## CaLu2Ru (P4/mmm), on the lattice of CaY2Ru
r²SCAN results
remark: doubtful
mean Fermi velocity: 3.252 10⁵ m/s

## MgZnIn2 (R-3m)
r²SCAN results
remark: doubtful
mean Fermi velocity: 12.08 10⁵ m/s

## AlMoTaTi (F4̄3m, No. 216)
SOGGA results
remark: doubtful
mean Fermi velocity: 2.378 10⁵ m/s

## GaHf₂In (P4/mmm, No. 123)
GGA-PBEsol results
remark: doubtful
mean Fermi velocity: 4.262 10⁵ m/s

## CsCl-type AlIr, +1.5% biaxial strain in the (111) plane, other dimensions held
r²SCAN results
remark: doubtful
mean Fermi velocity: 4.299 10⁵ m/s

## AuTe₂V (R3̄m, No. 166), at 15 GPa
rSCAN results
remark: doubtful
mean Fermi velocity: 2.919 10⁵ m/s